Computed values

formula	space group	functional	result
Ba2Zn3Al4Sn	P-4m2	r²SCAN	average Bader volume per Ba atom 26.6 Å³; average Bader volume per Zn atom 24.0 Å³; average Bader volume per Al atom 18.7 Å³; average Bader volume per Sn atom 33.0 Å³
TmCr4Al8	I4/mmm	r²SCAN	average Bader volume per Tm atom 16.4 Å³; average Bader volume per Cr atom 16.8 Å³; average Bader volume per Al atom 15.6 Å³
Ba6Ge5N2	Pmmn	r²SCAN	average Bader volume per Ba atom 29.9 Å³; average Bader volume per Ge atom 33.1 Å³; average Bader volume per N atom 18.8 Å³
C8H12CdCl2N6O6	P-1	r2SCAN+rVV10	average Bader volume per Cd atom 15.2 Å³; average Bader volume per C atom 7.2 Å³; average Bader volume per O atom 16.4 Å³; average Bader volume per N atom 13.1 Å³; average Bader volume per H atom 4.2 Å³; average Bader volume per Cl atom 31.6 Å³